Computed values

CoIrPd [Pmmn, orthorhombic] was studied in r²SCAN, where its real part of the relative permittivity at 633 nm equals -18 and its imaginary permittivity ε″ at 633 nm equals 34. Within r²SCAN, Ag₅BaMg₇ [Imm2, orthorhombic] is found to have an interband part of Im ε(ω) at a photon energy of 0.5 eV of 173, an interband part of Im ε(ω) at a photon energy of 0.75 eV of 74, an interband part of Im ε(ω) at a photon energy of 1 eV of 34, an interband part of Im ε(ω) at a photon energy of 1.25 eV of 19, an interband part of Im ε(ω) at a photon energy of 1.5 eV of 13 and an interband part of Im ε(ω) at a photon energy of 2 eV of 6.9. Within r2SCAN+U+rVV10, K4W2OCl10 [I4/mmm] is found to have a net magnetization of 0.0 μ_B/atom. CaMgMo₂O₈ [I4̄m2, tetragonal] was studied in r2SCAN shifted to the HSE06 gap, where its ordinary-ray index of refraction at a wavelength of 589 nm equals 1.98 and its refractive index at 589 nm for light polarized along c equals 2.08. Co₁₄IrNi [P4/mmm, tetragonal] was studied in r²SCAN, where its calculated energy band gap equals 0.0 eV. SrCaMo2O8 [I-4m2] was studied in r2SCAN + SOC, where its valence-band spin splitting Δv equals 0.00 meV and its spin splitting of the conduction band equals 0.00 meV. Within r2SCAN+rVV10, SbP5 [Cm] is found to have an energy above hull (E_hull) of 100 meV/atom, an energy of cohesion of 3.32 eV atom⁻¹, a calculated density of 3.29 g cm⁻³ and a formation energy E_f calculated with spin–orbit coupling (SOC) of 0.101 eV atom⁻¹. CdZn2STeSe [I212121] was studied in optPBE-vdW (remark: doubtful: it includes the strain energy of another functional's geometry), where its excess enthalpy over a mechanical mixture of C222 CdZn₂STe₂ and C222 CdZn₂SSe₂ equals 9.542 meV/atom.